r²SCAN+SOC run on ordered Zr0.5Ti1.5V3Ir (R3m) finished: volume of the unit cell (hexagonal axes) = 549.6 Å³, number of atoms in the cell = 36
r²SCAN+rVV10 run on ScCrTaO7 (P1) finished: unit cell volume (Z = 2) = 255.4 Å³, volume per atom = 12.77 Å³
DFT (PBEsol) run on Mn2RuAl2Ga (I4mm) finished: unit cell volume (Z = 4) = 306.8 Å³
r2SCAN meta-GGA run on Zr2VTe4 (P-1) finished: unit cell volume (7 atoms) = 187.0 Å³
DFT (PBE) run on YCrB4 (Pbam) finished: unit-cell volume (24 atoms) = 234.0 Å³
DFT (PBE) run on Tl4V2O7 (thallium pyrovanadate) (P-3m1) finished: cell volume V (13 atoms) = 253.0 Å³, volume per atom = 19.46 Å³
HSE06 hybrid DFT run on KCu3S2 (P-3m1) finished: volume of the conventional unit cell (6 atoms) = 149.8 Å³
WC run on IrGe2 (Fm-3m) finished: volume of the unit cell = 207.4 Å³, number of atoms in the cell = 12